Computed values

| compound | space group | theory | remark | result |
|---|---|---|---|---|
| amorphous La49Hf26Ba25 oxynitride with 13% N | - | r2SCAN+rVV10 | a learned potential made the glass | harmonic specific heat at 500 K 0.328 J g⁻¹ K⁻¹; harmonic specific heat at 600 K 0.335 J g⁻¹ K⁻¹ |
| triclinic FeIBr | P-1 | r2SCAN+U+rVV10 | - | energy separation to the next valence band of the same spin 0.21 eV |
| Zr5O3 | Cmc21 | r2SCAN | - | enthalpy of formation -2.20 eV atom⁻¹ |
| monoclinic CdHgRbBr5 | C2/c | r2SCAN+rVV10 | - | first-neighbor distance r(Hg–Br) 2.63 Å; first-neighbor distance r(Cd–Br) 2.68 Å; first-neighbor distance r(Rb–Br) 3.36 Å |